{"compound": "Hf1 S1 Te1", "space_group": "F-43m", "method": "mBEEF", "unit cell volume (48 atoms) [Å³]": 1357, "volume per atom [Å³]": 28.26}
{"compound": "Ag7 Co1 F12", "space_group": "P-1", "method": "r²SCAN+U", "unit cell volume (Z = 1) [Å³]": 278.2}
{"compound": "Ge1 Hf1 O4", "space_group": "I41/a", "method": "RPBE", "cell volume [Å³]": 261.6, "number of formula units Z": 4}
{"compound": "Mg2Zn2CdO5", "space_group": "Cm", "method": "HSE06", "unit cell volume (20 atoms) [Å³]": 252.9, "volume per atom [Å³]": 12.64}
{"compound": "Fe4 Pd1 Zr1", "space_group": "F-43m", "method": "rev-vdW-DF2", "conventional cell volume (Z = 4) [Å³]": 317.9}
{"compound": "KIrS2", "space_group": "R-3m", "method": "r²SCAN+rVV10", "unit cell volume (hexagonal axes, Z = 3) [Å³]": 235.9}
{"compound": "H2 O1 Si2", "space_group": "Pmmn", "method": "r²SCAN+rVV10", "cell volume (Z = 2) [Å³]": 153.5, "volume per atom [Å³]": 15.35}
{"compound": "Na1 O2 Y1", "space_group": "P63/mmc", "method": "HSE06", "cell volume [Å³]": 112.2, "number of atoms in the cell": 8}
{"compound": "Mn1 Sn2 Zr6", "space_group": "P-62m", "method": "SOGGA11", "unit cell volume [Å³]": 200.2, "number of formula units Z": 1}
{"compound": "Hf1 N5 Nb2 Zr2", "space_group": "R3m", "method": "r²SCAN", "volume of the unit cell (hexagonal axes) [Å³]": 342.1, "number of formula units Z": 3}
{"compound": "B1 Pt2 Ta1", "space_group": "P6222", "method": "r²SCAN", "unit-cell volume (Z = 3) [Å³]": 174.7}
{"compound": "Br6 Ca1 K2 Pb1", "space_group": "R3", "method": "LC-ωPBE+SOC", "unit-cell volume (hexagonal axes) [Å³]": 1101, "number of formula units Z": 3, "volume per atom [Å³]": 36.69}